r²SCAN+rVV10 run on Sr3As2 (Pnma), at 600 K finished: cubic-to-harmonic force ratio in percent at classical thermal displacements = 24, % of heat-carrying phonon scattering from 4ph processes = 13, wave-like tunneling share of κL in percent = 30
r2SCAN run on K₂Li₁₄Pb₃O₁₄ (Immm, orthorhombic), at 300 K finished: cubic-to-harmonic force ratio in percent at classical thermal displacements = 20, % of heat-carrying phonon scattering from 4ph processes = 11, wave-like tunneling share of κL in percent = 30
r²SCAN+rVV10 run on SiTe (silicon monotelluride) (Cmc2₁, orthorhombic), at 300 K finished: cubic-to-harmonic force ratio in percent at classical thermal displacements = 17, % of heat-carrying phonon scattering from 4ph processes = 10, wave-like tunneling share of κL in percent = 0.00
r2SCAN run on Ga2Se2S (Cc), at 600 K finished: cubic-to-harmonic force ratio in percent at classical thermal displacements = 25, % of heat-carrying phonon scattering from 4ph processes = 18, wave-like tunneling share of κL in percent = 5
r2SCAN run on SrVO3Cl (Pnma), at 300 K finished: cubic-to-harmonic force ratio in percent at classical thermal displacements = 15, % of heat-carrying phonon scattering from 4ph processes = 11, wave-like tunneling share of κL in percent = 16
r2SCAN run on CdVO3Cl (Pnma), at 300 K finished: cubic-to-harmonic force ratio in percent at classical thermal displacements = 16, % of heat-carrying phonon scattering from 4ph processes = 17, wave-like tunneling share of κL in percent = 20
r²SCAN+rVV10 run on P2TeO7 (P-1), at 300 K finished: cubic-to-harmonic force ratio in percent at classical thermal displacements = 13, % of heat-carrying phonon scattering from 4ph processes = 19, wave-like tunneling share of κL in percent = 17
r2SCAN run on Sr2Sn3O8 (C2/m), at 600 K finished: cubic-to-harmonic force ratio in percent at classical thermal displacements = 21, % of heat-carrying phonon scattering from 4ph processes = 7, wave-like tunneling share of κL in percent = 8